Simulation summary

When Bi<sub>2</sub>O<sub>3</sub>(SeO<sub>4</sub>) (P1) is calculated with r²SCAN, the total magnetic moment per atom is 0.1 μB per atom.
We ran rev-vdW-DF2 on FrRbS (R-3m) and found that its total magnetic moment per atom is 0.0 μB per atom.